Within PET-MAD-S 1.6 (machine-learned potential), SrCaPt6Al4 in P6/mmm is found to have a volume of the conventional unit cell of 216.0 Å³, a number of formula units Z of 1 and a volume per atom of 18.00 Å³.